According to SevenNet-0+D3(BJ) (machine-learned potential), KPbCO3F in P-6m2 has a cell volume V (Z = 1) of 118.5 Å³.
According to MACE-MPA-0 (machine-learned potential), Pb₂GeMgTe₄ in #65 has a unit cell volume (16 atoms) of 506.7 Å³.